DFT results

crystal; space group; system; theory; remark; result
Tutton salt Tl2Zn(SeO4)2·6H2O; -; -; DFT-r2SCAN; -; "modulus of rigidity 8.8 GPa; elastic modulus 23.9 GPa; Poisson ratio (ν) 0.35; mass per unit volume 4.06 g/cm³; bulk modulus 26.4 GPa; elastic anisotropy (universal index) 1.0"
magnesium nickel oxide Mg4NiO5; C2/m, No. 12; -; r²SCAN+U; -; "high-frequency edge of the phonon DOS 684 cm^-1; maximum longitudinal phonon frequency at the Gamma point 680 cm^-1; phonon band centre 387 cm^-1; θ_D (from mean phonon frequency) 742 K; largest phonon DOS gap 0 cm^-1; vibrational zero-point energy 72.0 meV atom⁻¹"
Ca2BiO2(AsO4); Cmc21, No. 36; -; DFT-HSE06; -; theoretical energy gap 4.53 eV
HfFeB4; Cmmm; (010) surface, 9.0 Å film; DFT-PBEsol; -; surface formation energy 3.18 J m-2
SrFeAl3 intermetallic; Pm-3m, No. 221; -; DFT-r2SCAN; -; "bare intraband plasma frequency ħω_p 1.96 eV; lowest plasmon frequency 13.58 eV; solar-weighted absorptance of an optically thick sample 58 %; daylight transmittance of a 10 nm film 23 %; interband ε_2 averaged over 800–2500 nm 7.8"
cadmium chromium titanium oxide CdCr2TiO6; R3, No. 146; -; DFT-r2SCAN; -; formation enthalpy -2.44 eV atom⁻¹
radium barium cerium arsenide RaBaCe2As4; Imma, No. 74; temperature: 600, bands: hse06, carriers: holes, doping: 19; derived from AMSET without the carriers' screening of phonons (r²SCAN's bands fitted to HSE06's, with spin-orbit coupling), and from the phonons' Boltzmann equation (r²SCAN+rVV10); -; ZT_max (p-type, T = 600 K, κ_ph scaled from 300 K) 0.43
NiCu intermetallic; P-6m2, No. 187; -; DFT-r2SCAN; -; "principal EFG component V_zz at the Ni site -4.94 ×10²¹ V/m²; asymmetry parameter of the electric field gradient at Ni 0.00; Ni quadrupolar coupling constant C_Q (absolute value) 19.4 MHz; frequency of the uppermost Ni NQR line 9.68 MHz; principal EFG component V_zz at the Cu site -0.67 ×10²¹ V/m²; asymmetry parameter of the electric field gradient at Cu 0.00"
Pt2Mo-type MoNi2; Immm, No. 71; -1.5% (001) biaxial strain; DFT-r2SCAN; -; theoretical energy gap 0.00 eV
barium nickel fluoride Ba2NiF6; -; (0001) film, thickness t ≈ 9 Å (ordered-cell indices), Pb substitution at the outermost Ba sites; DFT-HSE06; -; maximum atom-resolved spin moment 1.766 Bohr magnetons
CdNbIr2; P4/mmm; -; DFT-HSE06; -; atomic volume 16.3 Å3/atom
ordered BeTe0.6Se0.4; I-4m2, No. 119; point defect F_Te, 4f site at (0, 0.5, 0.64); DFT-HSE06; further charges may be stable; "ε(1+/1-) − E_v 1.87 eV; E_c − ε(1+/1-) 0.79 eV"
calcium gallium bismuth phosphide Ca2GaBiP; P21/m, No. 11; -; r²SCAN+rVV10; -; "ε_2^inter(3 eV) 11; ε_2^inter(5 eV) 8.0"
strontium lead zinc antimonide SrPbZnSb2; Cmc21, No. 36; lattice fixed to that of SrSnZnSb2; DFT-r2SCAN; -; "power reflection coefficient at 589 nm 50.90 %; RI at 589 nm 4.354; Im(ñ) at 589 nm 2.608; RI at 193 nm 0.677; Im(ñ) at 193 nm 2.066"
cobalt zirconium nitride CoZr6N4; Cmcm, No. 63; -; DFT-r2SCAN; -; "avg. Bader vol. (Co) 22.2 Å3; avg. Bader vol. (Zr) 13.3 Å3; avg. Bader vol. (N) 12.7 Å3"
PtCoRh4Al6 intermetallic; Amm2, No. 38; -; PET-OMat-S (machine-learned potential); -; formation enthalpy -0.96 eV atom⁻¹